Simulation summary

r²SCAN+rVV10 with HSE06 band edges predicts that a Vac_Zn center in CdSeTe₄Zn₄ in Imm2 (site 4d at 0 0.4 0.03, in the growth that favours it most) (remark: further charges may be stable) has a defect formation enthalpy with the Fermi energy at midgap of 0.65 eV. r²SCAN with HSE06 band edges gives an Oᵢ center in triclinic O₃W in P-1 (in the growth that favours it most) a defect formation enthalpy with the Fermi energy at midgap of 2.69 eV. r²SCAN with HSE06 band edges gives a Te_As center in As₂PtSi₃ in P1 (site 1a at 0.44 0.69 0.31, in the growth that favours it most) (remark: further charges may be stable) a defect formation enthalpy with the Fermi energy at midgap of 0.80 eV. r²SCAN with HSE06 band edges predicts that a Beᵢ center in BeCN₂ in I-4m2 (in equilibrium with the phases into which the crystal would decompose) (remark: further charges may be stable) has a defect formation enthalpy with the Fermi energy at midgap of 1.93 eV. r²SCAN+rVV10 with HSE06 band edges predicts that P on As's site in Ca4As3 in Pbam (site 8i at 0.16 0.18 0.23, in the growth that favours it most) (remark: further charges may be stable) has a defect formation enthalpy with the Fermi energy at midgap of -0.02 eV. r²SCAN+rVV10 with HSE06 band edges gives an Al_Be center in Ag₂BeSe₄Sn in I-42m (in the growth that favours it most) (remark: further charges may be stable) a defect formation enthalpy with the Fermi energy at midgap of 0.15 eV. r²SCAN with HSE06 band edges gives a Pᵢ center in chalcopyrite P₂SnZn in I-42d (in the growth that favours it most) a defect formation enthalpy with the Fermi energy at midgap of 3.05 eV. r²SCAN+rVV10 with HSE06 band edges predicts that a Li_Hg center in HgMg₂Te₃ in Cc (in the growth that favours it most) has a defect formation enthalpy with the Fermi energy at midgap of 0.24 eV. r²SCAN with HSE06 band edges gives a Br_Se center in AgSe₂Y in P2₁2₁2₁ (site 4a at 0.23 0.59 0.73, in the growth that favours it most) a defect formation enthalpy with the Fermi energy at midgap of 0.86 eV. r²SCAN+rVV10 with HSE06 band edges gives a Vac_K center in GeK₄Se₄ in P-43n (site 8e at 0.15 0.15 0.15, in the growth that favours it most) (remark: further charges may be stable) a defect formation enthalpy with the Fermi energy at midgap of 0.49 eV. r²SCAN with HSE06 band edges predicts that a Gaᵢ center in ordered In₀.₅Ga₀.₅N in I-42d (in equilibrium with the phases into which the crystal would decompose) (remark: further charges may be stable) has a defect formation enthalpy with the Fermi energy at midgap of 2.83 eV. r²SCAN+rVV10 with HSE06 band edges predicts that a Teᵢ center in OTeZr in P4/nmm (in the growth that favours it most) has a defect formation enthalpy with the Fermi energy at midgap of 1.29 eV. r²SCAN with HSE06 band edges predicts that interstitial Li in Bi2O2(SeO4) in Ccce (in equilibrium with the phases into which the crystal would decompose) (remark: further charges may be stable) has a defect formation enthalpy with the Fermi energy at midgap of 1.63 eV. r²SCAN with HSE06 band edges gives a Vac_O center in O₁₂Y₄Zr₃ in P-1 (site 2i at 0.17 0.43 0.57, in the growth that favours it most) (remark: further charges may be stable) a defect formation enthalpy with the Fermi energy at midgap of -1.21 eV. r²SCAN+rVV10 with HSE06 band edges gives a Hᵢ center in α-O₅V₂ in Pmmn (in the growth that favours it most) a defect formation enthalpy with the Fermi energy at midgap of -0.62 eV. r²SCAN with HSE06 band edges gives Y vacancy in tetragonal YNbO4 in I41/a (in the growth that favours it most) (remark: further charges may be stable) a defect formation enthalpy with the Fermi energy at midgap of 1.85 eV.